Computed values

CaBa3Te4 (Cmmm, No. 65); SevenNet-0 (machine-learned potential); volume of the unit cell 662.0 Å³; number of atoms in the cell 16